Simulation summary

We ran PBE on neutral antisite As on the In sublattice (site 3 of 4) in monoclinic In4AlAs5 (space group No. 8) (30-atom supercell) and found that its avg. 1NN radial relaxation around the defect (+ outward, − inward) is -0.029 Å and its largest displacement of a host atom is 0.036 Å.
When a neutral O vacancy (site 5 of 10) in kyanite (Al2SiO5) (space group No. 2) (32-atom supercell) is calculated with PBEsol, the avg. 1NN radial relaxation around the defect (+ outward, − inward) is -0.019 Å and the largest displacement of a host atom is 0.068 Å.
When a neutral Al vacancy (site 1 of 4) in monoclinic ZnAl6SiN8 (space group No. 6) (32-atom supercell) is calculated with PBE, the avg. 1NN radial relaxation around the defect (+ outward, − inward) is 0.220 Å and the largest displacement of a host atom is 0.259 Å.
We ran rev-vdW-DF2 on a neutral Mo vacancy in hexagonal TaMoSe4 (space group No. 187) (24-atom supercell) and found that its avg. 1NN radial relaxation around the defect (+ outward, − inward) is -0.002 Å and its largest displacement of a host atom is 0.029 Å.
When a neutral O vacancy (3-fold site) in tetragonal HfZr2TiO8 (space group No. 82) (24-atom supercell) is calculated with PBE, the avg. 1NN radial relaxation around the defect (+ outward, − inward) is -0.028 Å and the largest displacement of a host atom is 0.245 Å.
When neutral antisite Zn on the Al sublattice in orthorhombic ZnInAlO4 (space group No. 74) (28-atom supercell) is calculated with PBEsol, the avg. 1NN radial relaxation around the defect (+ outward, − inward) is 0.122 Å and the largest displacement of a host atom is 0.130 Å.
When a neutral In vacancy in cubic In4SbP3 (space group No. 215) (32-atom supercell) is calculated with r²SCAN, the avg. 1NN radial relaxation around the defect (+ outward, − inward) is -0.639 Å and the largest displacement of a host atom is 2.286 Å.
We ran PBE+D3(BJ) on a neutral Se vacancy (site 2 of 3) in trigonal Mo4S5Se3 (space group No. 156) (36-atom supercell) and found that its avg. 1NN radial relaxation around the defect (+ outward, − inward) is -0.029 Å and its largest displacement of a host atom is 0.031 Å.
When a neutral Ni vacancy in pyrite-type NiS2 (space group Pa-3) (24-atom cell) is calculated with PBEsol, the avg. 1NN radial relaxation around the defect (+ outward, − inward) is 0.046 Å and the largest displacement of a host atom is 0.055 Å.
When a neutral N vacancy (site 4 of 6) in GaAl5N6 (space group Cm) (24-atom cell) is calculated with PBE, the avg. 1NN radial relaxation around the defect (+ outward, − inward) is -0.061 Å and the largest displacement of a host atom is 0.149 Å.
When a neutral O vacancy (site 1 of 2) in monoclinic PbSb2O3S3 (space group No. 8) (27-atom supercell) is calculated with r²SCAN, the avg. 1NN radial relaxation around the defect (+ outward, − inward) is 0.090 Å and the largest displacement of a host atom is 0.488 Å.
When a neutral As vacancy (next to 2 Al and 2 In) in tetragonal InAl3As4 (space group No. 115) (32-atom supercell) is calculated with PBE, the avg. 1NN radial relaxation around the defect (+ outward, − inward) is -0.192 Å and the largest displacement of a host atom is 0.500 Å.
We ran PBE on a neutral O vacancy in rutile SnO2 (space group P42/mnm) (24-atom cell) and found that its avg. 1NN radial relaxation around the defect (+ outward, − inward) is -0.044 Å and its largest displacement of a host atom is 0.074 Å.